{"compound": "Ta4Ru5Ga", "space_group": "P4/mmm", "method": "DFT (r2SCAN)", "Ta 5d contribution to N(EF) in states per eV per Ta atom": 0.72, "Ru 4d contribution to N(EF) in states per eV per Ru atom": 0.54, "Ga 4s contribution to N(EF) in states per eV per Ga atom": 0.021, "Ga 4p contribution to N(EF) in states per eV per Ga atom": 0.074}